Simulation summary

We ran PET-OMat-S (machine-learned potential) on Zr2Nb2Fe4AsP3 in #6 and found that its E_f is -0.9 eV/atom.
When Na2VCl5 in #12 is calculated with r2SCAN+U+rVV10 shifted to the HSE06 gap, the RI at 589 nm (along b) is 1.69, the n(589 nm) for E ⊥ bc is 1.78 and the index of refraction along c at a wavelength of 589 nm is 1.81.
When the S vacancy (V_S) in Rb3Ac2BiS6 in #12 (site 8j at 0.23 0.34 0.71, in the growth that favours it most) is calculated with r2SCAN+rVV10 with HSE06 band edges, the formation energy at the VBM for charge state +2 is -1.10 eV, the formation energy at the VBM for charge state +1 is 0.73 eV, the formation energy at the VBM for charge state 0 is 2.69 eV and the formation energy at the VBM for charge state -1 is 5.80 eV.
When Al2PAs in #122 is calculated with GFN1-xTB (tight binding), the volume per atom is 21 Å3/atom.
We ran r2SCAN+rVV10 on I-4 ZnIn2Se4(100) on I-42m Cu2HgGeS4(001) and found that its interfacial work of separation is 0.331 J/m2, its smallest cross-interface atomic separation is 2.48 Å and its interface dipole is -0.475 eV.
When Sc2MgRu in P4/mmm is calculated with r2SCAN meta-GGA, the intensity reflection coefficient at 450 nm is 44 %, the intensity reflection coefficient at 550 nm is 53 %, the intensity reflection coefficient at 633 nm is 55 % and the intensity reflection coefficient at 650 nm is 55 %.
When GeSe2 in #21 is calculated with HSE06+D3(BJ) (remark: doubtful), the computed E_gap is 1.1 eV. In the lab, GeSe2 (amorphous) shows an optical gap of 2.24 eV (298 K, approximate).
When the (210) surface of wurtzstannite Cu2ZnSnS4 (terminated by Cu2ZnSnS4 over Cu2ZnSnS4, from the bulk band edges) is calculated with r2SCAN meta-GGA, the surface electron affinity χ is 5.0 eV.
When K2TeSe3 in P21/c is calculated with r2SCAN+rVV10, the V_zz(Te) is -33.2 ×10²¹ V/m² and the EFG asymmetry parameter η at the Te site is 0.14.
We ran r2SCAN with spin–orbit coupling on hole transport in itsiite (Ba2CaSi4B2O14) (remark: The holes are so heavy that they may hop rather than move in bands, which the calculation assumes) and found that its Seebeck coefficient at 600 K and a carrier concentration of 1e+18 cm⁻³ is 855 μV K⁻¹, its Seebeck coefficient at 600 K and a carrier concentration of 1e+19 cm⁻³ is 656 μV K⁻¹, its Seebeck coefficient at 600 K and a carrier concentration of 1e+20 cm⁻³ is 458 μV K⁻¹ and its Seebeck coefficient at 600 K and a carrier concentration of 1e+21 cm⁻³ is 260 μV K⁻¹.
When W2MoSe4S2 in #156 is calculated with r2SCAN and r2SCAN+rVV10, the largest linear electro-optic coefficient is 0.60 pm/V, the maximum n³r is 22.7 pm/V and the largest electro-optic n³r normalised to the permittivity along the field is 1.88 pm/V.
We ran r2SCAN meta-GGA on a defect pair of the F interstitial and a C-for-O substitution (F_i–C_O) in monoclinic HfO2 in #14 (remark: C_O–F_i(+4) can rearrange into a lower defect; C_O–F_i(+3) can rearrange into a lower defect; C_O–F_i can rearrange into a lower defect) and found that its charge-state transition level (+4/+3) referenced to the VBM is 1.08 eV.
We ran r2SCAN meta-GGA on LaPtPdAl2 in #129 and found that its density of states N(E) averaged over approximately E_F ± 0.4 eV is 0.652 states/eV per atom.
When the (111) surface of RbLi(NO3)2 in P-421m is calculated with r2SCAN meta-GGA (remark: perhaps lowered by a distortion), the surface energy σ is 0.1 J/m2.
We ran r2SCAN meta-GGA on Sr2YCo2GaO7 in #46 and found that its mean local plus induced spin moment per Co atom is 2.84 μB.
We ran r2SCAN+rVV10 on TaN (10-11) [P-62m] on top of Cs2ZrCl6 (100) (remark: this method failed a lab check: work of separation) and found that its interfacial work of separation is 0.36 J/m2.
We ran r2SCAN with HSE06 band edges on the H interstitial (H_i) in Ag2Al2SeS3 in #5 (in the growth that favours it most) and found that its E_form (E_F at midgap) is 1.65 eV.
We ran r2SCAN meta-GGA on Sr2PbO4 in #55 (at 600 K) and found that its κ_ph ∥ a is 2.9 W/(m·K), its LTC along the b-axis is 3.0 W/(m·K) and its c-axis phonon thermal conductivity k_ph is 4.2 W/(m·K).
We ran HSE12s on KCr2F7 in #65 (remark: not the ground state) and found that its computed E_gap is 4.5 eV.
When Sb_Si at the PdSi(001)/Si(111) interface (0.65×10¹⁴ per cm²) is calculated with r2SCAN meta-GGA (remark: the reference site may not be converged; an idealized interface; this method failed its lab check), the segregation energy relative to bulk silicon is -0.81 eV and the segregation energy from bulk PdSi is -0.79 eV.
When HgAl2F6 in #227 is calculated with a fit to the RPA's screening (on r2SCAN's bands), the inverse screening length is 1.35 Å⁻¹.
We ran HSE06 hybrid DFT on BaLaCuTeSe2 in #62 and found that its computed lowest direct bandgap is 1.50 eV, its computed band gap in the presence of spin-orbit coupling is 1.37 eV and its computed smallest same-k valence-to-conduction gap with SOC is 1.37 eV.
We ran r2SCAN+rVV10 on Mg2ZnTe3 in #9 and found that its number of electrons in occupied 3d states per Zn atom is 10, its VBM-referenced center of mass of the occupied Zn 3d partial DOS is -6.37 eV, its number of electrons in occupied 5s states per Te atom is 1.9, its VBM-referenced center of mass of the occupied Te 5s partial DOS is -10.32 eV, its number of electrons in occupied 5p states per Te atom is 5.2 and its VBM-referenced center of mass of the occupied Te 5p partial DOS is -1.70 eV.
When Tl6SeI4 in #128 is calculated with r2SCAN meta-GGA, the computed lowest direct bandgap is 1.91 eV. Experimentally, it has a band gap of 1.86 eV.
We ran r2SCAN+rVV10 with HSE06 band edges on TiPtGe (110) on La2O2Te (103) and found that its band offset VBM(film) − VBM(substrate) is 1.24 eV and its band offset CBM(film) − CBM(substrate) is 0.13 eV.
We ran PET-OMat-S (machine-learned potential) on the neutral Si vacancy (V_Si) (site 1 of 3) in W2GeSi3 in #11 (24-atom cell, from the pure elements) and found that its ΔE_f is 2.0 eV.
We ran HSE06 with spin–orbit coupling on conduction-band electrons in SrCuSF in #129 and found that its Seebeck coefficient at 600 K and a carrier concentration of 1e+18 cm⁻³ is -450 μV K⁻¹, its Seebeck coefficient at 600 K and a carrier concentration of 1e+19 cm⁻³ is -256 μV K⁻¹ and its Seebeck coefficient at 600 K and a carrier concentration of 1e+20 cm⁻³ is -96 μV K⁻¹.
When ScMgAl2 in P4/mmm is calculated with r2SCAN meta-GGA, the V_zz(Sc) is -0.56 ×10²¹ V/m², the EFG asymmetry parameter η at the Sc site is 0.00, the magnitude of the Sc quadrupole coupling constant is 2.95 MHz, the highest nuclear quadrupole resonance frequency of scandium is 0.633 MHz, the V_zz(Mg) is 0.47 ×10²¹ V/m² and the EFG asymmetry parameter η at the Mg site is 0.00.
When Sc6C2PS3 in #12 is calculated with r2SCAN meta-GGA, the lightness in the CIE L*a*b* color space is 68, the a* is -1, the b* value is 2 and the CIELAB chroma C* is 2.
When Ba2LaAcO4Cl2 in Amm2 is calculated with MACE-MPA-0 (machine-learned potential) (remark: without LO-TO splitting), the maximum zone-center phonon frequency (no LO-TO splitting) is 536 cm⁻¹.
We ran r2SCAN+rVV10 on K3SbBr6 in P21/c and found that its ΔE(VB1–VB2) is 0.00 eV.
When V5O4(BO3)2 in #18 is calculated with r2SCAN+U, the maximum spin moment within an atomic sphere is 2.15 μB and the E(best non-AM order) − E(best AM order) is -12 meV per magnetic atom.